First-principles data

* Cs2TlI3 (space group Immm): hybrid DFT (HSE06) unit cell volume 654.2 Å³, number of formula units Z 2